formula, space group, functional, magnetic moment [μB per atom]
TiNbCo2, P4/mmm, DFT (r2SCAN), 0.73
rhombohedral Te3Se3, R3, HSEsol, 0.00